PBEsol+DMFT predicts that CaPdP [P63/mmc] (-2% biaxial strain in the (10-10) plane) has an electronic heat capacity coefficient γ of 4.359 mJ/(mol K²). r2SCAN+rVV10 predicts that Ca$_3$PuTe$_4$ (calcium plutonium telluride) [P4/mmm] has an energy above hull of 14 meV/atom, a cohesive energy of 4.34 eV/atom, a states at Fermi level of 0.20 per eV per atom, an unenhanced Sommerfeld coefficient of 3.76 mJ/(mol K²), a density of 5.68 g/cm³ and a formation energy with spin-orbit coupling of -1.754 eV/atom.